Calculated properties

formula, space group, theory, bulk modulus B [GPa]
zavaritskite (BiOF), "P4/nmm, tetragonal", r2SCAN, 101